DFT results

Compound & Space group & Functional & Result \\
\hline
Pt3Se4Te2 & Cm & BEEF-vdW & unit cell volume (18 atoms) 430.8 Å³ \\
AlGa6La & P4/mmm & WC & unit cell volume 159.6 Å³; number of atoms in the cell 8 \\
V4W5 & C2/m & PBEsol & unit cell volume (18 atoms) 259.3 Å³ \\
AsSbTe3 & P31 & r2SCAN+rVV10 & unit cell volume (Z = 3) 486.6 Å³; volume per atom 32.44 Å³ \\